DFT results

Task: estimate the HSE result for cubic N2H8NaInF6 (Fm-3m).
Answer: theoretical E_gap 7.58 eV